DFT results

Rh₃Cu₂Sb (rhodium copper antimonide) [P-3m1, trigonal] was studied in r2SCAN+rVV10, where its unit cell volume equals 83.04 Å³, its number of atoms in the cell equals 6 and its volume per atom equals 13.84 Å³.
Mn2 N4 Ni1 P1 [Cm, monoclinic] was studied in r2SCAN meta-GGA, where its unit cell volume equals 167.0 Å³ and its number of formula units Z equals 2.
As1 Ga1 In1 N1 [R3m, rhombohedral] was studied in SevenNet-l3i5 (machine-learned potential), where its unit cell volume (hexagonal axes, 12 atoms) equals 234.6 Å³ and its volume per atom equals 19.55 Å³.
CsOsTaO6 [Imma] was studied in r2SCAN meta-GGA, where its unit cell volume equals 552.2 Å³ and its number of atoms in the cell equals 36.
Ba₂AuCu intermetallic [Fm-3m, cubic] was studied in PET-OMAD-S (machine-learned potential), where its unit cell volume (Z = 4) equals 468.4 Å³.
AuCuGa₄ intermetallic [P4/mmm, tetragonal] was studied in LAK, where its unit cell volume equals 109.5 Å³, its number of formula units Z equals 1 and its volume per atom equals 18.25 Å³.
W₃Mo₂Ni intermetallic [Amm2, orthorhombic] was studied in EAM (force field), where its unit cell volume (12 atoms) equals 184.1 Å³ and its volume per atom equals 15.35 Å³.
Ca2PdZnP2 [P-6m2] was studied in SCAN, where its unit cell volume (Z = 1) equals 119.7 Å³.
IrTeBr [P3m1] was studied in r2SCAN+rVV10, where its unit cell volume (3 atoms) equals 77.23 Å³.
Lu12 Nb1 O48 Y11 [P1, triclinic] was studied in r2SCAN meta-GGA, where its unit cell volume equals 894.2 Å³ and its number of formula units Z equals 1.
V4InAlC2 [P-6m2] was studied in r2SCAN meta-GGA, where its unit cell volume equals 100.4 Å³ and its number of atoms in the cell equals 8.
Within r2SCAN meta-GGA, Heusler Co₂MnSi is found to have a unit cell volume of 173.9 Å³ and a number of atoms in the cell of 16.
Bi2Te3-type In₂Te₃ was studied in rev-vdW-DF2, where its unit cell volume (hexagonal axes, 15 atoms) equals 461.7 Å³ and its volume per atom equals 30.78 Å³.
CdZn₃Te₄ (cadmium zinc telluride) [P-4m2, tetragonal] was studied in DFT (PBEsol), where its unit cell volume equals 234.1 Å³ and its number of formula units Z equals 1.
Within Hartree-Fock, BeO (beryllium oxide) [Fm-3m, cubic] is found to have a unit cell volume of 46.81 Å³ and a number of formula units Z of 4.
GeHf3O8 [C2/m] was studied in DFT (PBE), where its unit cell volume (24 atoms) equals 286.8 Å³.
Li2 O6 Te1 Ti1 [R3, rhombohedral] was studied in MACE-MPA-0+D3(BJ) (machine-learned potential), where its unit cell volume (hexagonal axes, 30 atoms) equals 301.1 Å³ and its volume per atom equals 10.04 Å³.
Within r2SCAN meta-GGA, Sr₂PdSi₂ (strontium palladium silicide) [C2/m, monoclinic] is found to have a unit cell volume of 501.6 Å³ and a number of formula units Z of 4.
Within PET-OMat-S (machine-learned potential), CoNi₄Ru₂Al₄ intermetallic [P3m1, trigonal] is found to have a unit cell volume (Z = 1) of 142.6 Å³.
RhCu5Al2 [R-3m] was studied in rev-vdW-DF2, where its unit cell volume (hexagonal axes) equals 306.7 Å³, its number of formula units Z equals 3 and its volume per atom equals 12.78 Å³.
Within DFT (PBE), In1 S4 Sb1 Tl2 [I-42m, tetragonal] is found to have a unit cell volume of 483.6 Å³, a number of formula units Z of 2 and a volume per atom of 30.22 Å³.
Within r2SCANh, Ge53 Te1 [F-43m, cubic] is found to have a unit cell volume (Z = 4) of 5026 Å³.
Within r2SCAN meta-GGA, TiCrAs (titanium chromium arsenide) [P-62m, hexagonal] is found to have a unit cell volume (Z = 3) of 134.4 Å³.
CaPtGa intermetallic [P-6m2, hexagonal] was studied in PET-MAD-S 1.6 (machine-learned potential), where its unit cell volume (Z = 1) equals 65.48 Å³.